First-principles data

crystal	symmetry	functional	result
BaAg6Ga2	P4/mmm	DFT-r2SCAN	Ga 4p orbital occupancy per atom 2.7; DOS-weighted average of E − EF over occupied Ga 4p states -2.36 eV
Sr6Ge2ON	P2_1/c, No. 14	r2SCAN+rVV10	N 2p orbital occupancy per atom 4.9; DOS-weighted average of E − EF over occupied N 2p states -1.03 eV
Sr2FeMoO6	P21/c	r2SCAN+U	Fe 3d orbital occupancy per atom 5.7; occupied Fe 3d band center relative to the valence band maximum -6.76 eV; Mo 4d orbital occupancy per atom 3.5; occupied Mo 4d band center relative to the valence band maximum -5.29 eV; O 2p orbital occupancy per atom 5.1; occupied O 2p band center relative to the valence band maximum -3.91 eV
CdB5O7F3	Cmc2_1, No. 36	DFT-r2SCAN	Cd 4d orbital occupancy per atom 10; occupied Cd 4d band center relative to the valence band maximum -5.84 eV; B 2p orbital occupancy per atom 1.0; occupied B 2p band center relative to the valence band maximum -5.21 eV; O 2p orbital occupancy per atom 4.9; occupied O 2p band center relative to the valence band maximum -3.05 eV
ZnSiP	C2/m, No. 12	DFT-r2SCAN	Zn 3d orbital occupancy per atom 10; occupied Zn 3d band center relative to the valence band maximum -7.81 eV; Si 3p orbital occupancy per atom 2.7; occupied Si 3p band center relative to the valence band maximum -4.77 eV; P 3p orbital occupancy per atom 4.4; occupied P 3p band center relative to the valence band maximum -3.80 eV
YbPtIn	P-62m, No. 189	DFT-r2SCAN	Yb 5d orbital occupancy per atom 1.8; DOS-weighted average of E − EF over occupied Yb 5d states -3.39 eV; Yb 4f orbital occupancy per atom 13.7; DOS-weighted average of E − EF over occupied Yb 4f states -0.35 eV; Pt 5d orbital occupancy per atom 9.0; DOS-weighted average of E − EF over occupied Pt 5d states -3.36 eV
Al5C3N	P6_3/mmc, No. 194	DFT-r2SCAN	Al 3p orbital occupancy per atom 1.3; occupied Al 3p band center relative to the valence band maximum -5.52 eV; C 2p orbital occupancy per atom 3.9; occupied C 2p band center relative to the valence band maximum -2.63 eV; N 2p orbital occupancy per atom 4.6; occupied N 2p band center relative to the valence band maximum -4.57 eV
LaY2InC	P4/mmm	DFT-r2SCAN	In 5p orbital occupancy per atom 2.6; DOS-weighted average of E − EF over occupied In 5p states -1.04 eV; C 2p orbital occupancy per atom 3.3; DOS-weighted average of E − EF over occupied C 2p states -1.86 eV
NiPdSi2	Pmc2_1, No. 26	DFT-r2SCAN	Ni 3d orbital occupancy per atom 8.9; DOS-weighted average of E − EF over occupied Ni 3d states -3.04 eV; Pd 4d orbital occupancy per atom 9.2; DOS-weighted average of E − EF over occupied Pd 4d states -4.68 eV; Si 3p orbital occupancy per atom 2.8; DOS-weighted average of E − EF over occupied Si 3p states -4.63 eV
La2Al3Sn	Pmm2, No. 25	DFT-r2SCAN	Sn 5s orbital occupancy per atom 1.2; DOS-weighted average of E − EF over occupied Sn 5s states -8.12 eV; Sn 5p orbital occupancy per atom 2.9; DOS-weighted average of E − EF over occupied Sn 5p states -2.66 eV
Nb5Ir4Pt	P4/mmm	DFT-r2SCAN	Nb 4d orbital occupancy per atom 4.2; DOS-weighted average of E − EF over occupied Nb 4d states -2.67 eV; Ir 5d orbital occupancy per atom 7.9; DOS-weighted average of E − EF over occupied Ir 5d states -3.24 eV; Pt 5d orbital occupancy per atom 8.8; DOS-weighted average of E − EF over occupied Pt 5d states -4.06 eV
Ba2InSbO	P21/m	r2SCAN+rVV10	Ba 5p orbital occupancy per atom 5.9; occupied Ba 5p band center relative to the valence band maximum -13.68 eV; In 5s orbital occupancy per atom 1.4; occupied In 5s band center relative to the valence band maximum -4.79 eV; In 5p orbital occupancy per atom 1.8; occupied In 5p band center relative to the valence band maximum -2.46 eV